First-principles data

1. triclinic C6Al2Cl10N2S4 [P-1]: r2SCAN+rVV10 unit cell volume (24 atoms) 518.4 Å³
2. trigonal Ca2SrAs2 [P-3m1]: LDA cell volume 143.4 Å³, number of formula units Z 1
3. rhombohedral SnAu [R-3m]: PBEsol cell volume (hexagonal axes) 133.6 Å³, number of atoms in the cell 6, volume per atom 22.27 Å³
4. rhombohedral AgLi4I [R-3m]: optB86b-vdW unit-cell volume (hexagonal axes) 736.6 Å³, number of formula units Z 6
5. beta-plumbic oxide: SevenNet-l3i5 (machine-learned potential) unit cell volume (6 atoms) 87.99 Å³
6. trigonal Al2B [P-3m1]: OFR2 cell volume V (6 atoms) 75.62 Å³
7. cubic ZnAuYLa [F-43m]: PBEsol+SOC cell volume (Z = 4) 382.4 Å³
8. Ru2TiSi [Fm-3m]: r2SCAN+D3 conventional cell volume (Z = 4) 208.8 Å³, volume per atom 13.05 Å³
9. tetragonal InSc4N5 [I4/m]: GAM unit-cell volume 240.3 Å³, number of formula units Z 2
10. tetragonal ZnNi2Ti5Zr2 [P4/mbm]: r2SCAN cell volume 336.8 Å³, number of formula units Z 2
11. tetragonal Pd4TiSc3 [I4/mmm]: PBEsol volume of the unit cell (Z = 2) 270.8 Å³, volume per atom 16.92 Å³
12. tetragonal Sn3Mg5 [P4/mmm]: HSEsol unit cell volume (8 atoms) 184.9 Å³, volume per atom 23.12 Å³
13. cubic SnIn2Li [Fm-3m]: PBEsol volume of the conventional unit cell 386.2 Å³, number of formula units Z 4
14. AlSi3C3N [Pm]: PBEsol unit cell volume 83.11 Å³, number of formula units Z 1
15. NaPdH2 [R-3m]: r2SCAN volume of the unit cell (hexagonal axes) 135.6 Å³, number of formula units Z 3
16. orthorhombic LaGaO3 [Pnma]: PBEsol volume of the conventional unit cell (Z = 4) 235.2 Å³